CsCrSn₂Br₈ (space group P1̄, No. 2) | r2SCAN+U+rVV10 | electron mass (along c) 0.99 m_e
BaBi₂F₁₂ (space group P1, No. 1) | r2SCAN+rVV10 | electron mass (at 2° from b) 1.0 m_e | electron mass (at 24° from a) 1.4 m_e | electron mass (at 13° from the normal to the ab plane) 1.6 m_e